Simulation summary

BEEF-vdW predicts that cubic Pd3Al [Pm-3m] has a conventional cell volume (Z = 1) of 60.77 Å³. BEEF-vdW gives tetragonal Ti3Al5 [P4/mmm] a conventional cell volume (Z = 1) of 129.4 Å³. PET-OMat-S (machine-learned potential) gives rhombohedral MgHg3STe3 [R3m] a conventional cell volume (hexagonal axes) of 810.4 Å³ and a number of formula units Z of 3. r2SCAN gives MnNb4Te4 [P4/m] a conventional cell volume of 566.8 Å³, a number of atoms in the cell of 18 and a volume per atom of 31.49 Å³.